First-principles data

crystal & symmetry & theory & calculated lowest direct bandgap [eV] & calculated electronic band gap E_g with SOC included [eV] \\
\hline
KTl2Ni2F7 & #139 & HSE06 hybrid DFT & 4.89 & 4.70 \\